Computed values

LaPdAs2 (R-3m) by PBEsol+DMFT -> electronic heat capacity coefficient 5.308 mJ/(mol K²)
Ga2Co3Y (#65) by r2SCAN meta-GGA -> ΔE_hull 94 meV/atom, E_coh 4.29 eV atom⁻¹, density of states at the Fermi level 0.33 per eV per atom, bare linear specific-heat coefficient γb 4.62 mJ/(mol K²), density 7.49 g/cm3
TiMoB (Cmcm) by r2SCAN meta-GGA -> ΔE_hull 3 meV/atom, E_coh 6.13 eV atom⁻¹, density of states at the Fermi level 0.47 per eV per atom, bare linear specific-heat coefficient γb 3.36 mJ/(mol K²), density 7.04 g/cm3
Sn4ZnMg3Ba2 (#115) by r2SCAN meta-GGA -> ΔE_hull 46 meV/atom, E_coh 2.89 eV atom⁻¹, density of states at the Fermi level 0.21 per eV per atom, bare linear specific-heat coefficient γb 4.9 mJ/(mol K²), density 5.21 g/cm3, formation energy per atom including spin-orbit coupling -0.515 eV atom⁻¹
Au4Ba (#139) by r2SCAN meta-GGA -> ΔE_hull 38 meV/atom, E_coh 3.66 eV atom⁻¹, density of states at the Fermi level 0.18 per eV per atom, bare linear specific-heat coefficient γb 2.10 mJ/(mol K²), density 12.55 g/cm3, formation energy per atom including spin-orbit coupling -0.502 eV atom⁻¹
Na3Ba(NO3)4 (R32) by r2SCAN meta-GGA -> ΔE_hull 72 meV/atom, E_coh 3.98 eV atom⁻¹, density of states at the Fermi level 0.27 per eV per atom, bare linear specific-heat coefficient γb 12.6 mJ/(mol K²), density 2.78 g/cm3
Al2WCo2 (#139) by PBEsol+DMFT -> electronic heat capacity coefficient 30.450 mJ/(mol K²)
AlNi8Y3 (#160) by r2SCAN meta-GGA -> ΔE_hull 55 meV/atom, E_coh 4.81 eV atom⁻¹, density of states at the Fermi level 0.74 per eV per atom, bare linear specific-heat coefficient γb 20.8 mJ/(mol K²), density 7.39 g/cm3
Mg5CaSb4 (#164) by DFT (PBEsol) -> lowest zone-center optical phonon frequency (negative if imaginary) 45.95 1/cm, average linear thermal expansion coefficient at room temperature 15.89 ppm/K, thermodynamic Grüneisen parameter γth at room temperature 1.426, Cp(300 K) 241.2 J/(mol K), absolute entropy at 298.15 K 372.2 J/(mol K)
Sn2Ba6NS (#225) by r2SCAN+rVV10 -> ΔE_hull 84 meV/atom, E_coh 3.87 eV atom⁻¹, density of states at the Fermi level 0.79 per eV per atom, bare linear specific-heat coefficient γb 18.5 mJ/(mol K²), density 4.88 g/cm3, formation energy per atom including spin-orbit coupling -1.052 eV atom⁻¹
Zn2Rh3Mn (#65) by r2SCAN meta-GGA -> ΔE_hull 0.0 meV/atom, E_coh 4.20 eV atom⁻¹, density of states at the Fermi level 0.49 per eV per atom, bare linear specific-heat coefficient γb 6.96 mJ/(mol K²), density 10.18 g/cm3
huntite-type yttrium gallium borate (YGa3(BO3)4) (#155) by r2SCAN meta-GGA -> heat capacity Cv at 50 K 32 J/(mol K), heat capacity Cv at 100 K 108 J/(mol K), heat capacity Cv at 200 K 234 J/(mol K), heat capacity Cv at 298 K 310 J/(mol K), heat capacity Cv at 600 K 420 J/(mol K), heat capacity Cv at 1000 K 466 J/(mol K)
Y3RhAl3Sn2 (P-62m) by r2SCAN meta-GGA -> ΔE_hull 54 meV/atom, E_coh 4.73 eV atom⁻¹, density of states at the Fermi level 0.26 per eV per atom, bare linear specific-heat coefficient γb 5.58 mJ/(mol K²), density 5.83 g/cm3, formation energy per atom including spin-orbit coupling -0.834 eV atom⁻¹
FeCaBN (#129) by r2SCAN meta-GGA -> ΔE_hull 95 meV/atom, E_coh 5.19 eV atom⁻¹, density of states at the Fermi level 0.29 per eV per atom, bare linear specific-heat coefficient γb 2.72 mJ/(mol K²), density 4.14 g/cm3
La3Rh2PtSn3 (P-62m), (10-10) surface, 6.5 Å film by PBEsol+DMFT -> electronic heat capacity coefficient 17.064 mJ/(mol K²)
CuLaSi (#187) by r2SCAN meta-GGA -> ΔE_hull 12 meV/atom, E_coh 4.82 eV atom⁻¹, density of states at the Fermi level 0.51 per eV per atom, bare linear specific-heat coefficient γb 3.63 mJ/(mol K²), density 5.96 g/cm3
Al3AgY3Si2 (#189) by r2SCAN meta-GGA -> ΔE_hull 10 meV/atom, E_coh 4.56 eV atom⁻¹, density of states at the Fermi level 0.42 per eV per atom, bare linear specific-heat coefficient γb 8.91 mJ/(mol K²), density 4.75 g/cm3
MnCrNb2 (#123) by r2SCAN meta-GGA -> ΔE_hull 103 meV/atom, E_coh 4.81 eV atom⁻¹, density of states at the Fermi level 0.49 per eV per atom, bare linear specific-heat coefficient γb 4.60 mJ/(mol K²), density 8.37 g/cm3
YWFe11 (Imm2) by r2SCAN meta-GGA -> ΔE_hull 61 meV/atom, E_coh 4.82 eV atom⁻¹, density of states at the Fermi level 0.61 per eV per atom, bare linear specific-heat coefficient γb 18.6 mJ/(mol K²), density 8.49 g/cm3, formation energy per atom including spin-orbit coupling 0.056 eV atom⁻¹
Mn2Ga3 (P-3m1), -3.6% biaxial strain in the (0001) plane by PBEsol+DMFT -> electronic heat capacity coefficient 83.55 mJ/(mol K²)
RaSnWO6 (Pnma) by PET-MAD, harmonic, on a structure that the potential relaxed and DFT didn't -> MLIP ratio of the top to the bottom of the first phonon gap (1 if gapless) 1.04, MLIP zero-point energy E_ZPE 62.3 meV/atom, S_vib (298 K, MLIP) 219.6 J/(mol K)
Ru2Y3Ge4 (#12) by r2SCAN meta-GGA -> ΔE_hull 3 meV/atom, E_coh 5.32 eV atom⁻¹, density of states at the Fermi level 0.46 per eV per atom, bare linear specific-heat coefficient γb 9.72 mJ/(mol K²), density 7.09 g/cm3
Sr2AgGe (P21/m) by r2SCAN meta-GGA -> ΔE_hull 56 meV/atom, E_coh 3.06 eV atom⁻¹, density of states at the Fermi level 0.62 per eV per atom, bare linear specific-heat coefficient γb 5.84 mJ/(mol K²), density 4.85 g/cm3
Pd4Co (#139) by r2SCAN meta-GGA -> ΔE_hull 6 meV/atom, E_coh 4.24 eV atom⁻¹, density of states at the Fermi level 0.93 per eV per atom, bare linear specific-heat coefficient γb 10.95 mJ/(mol K²), density 11.31 g/cm3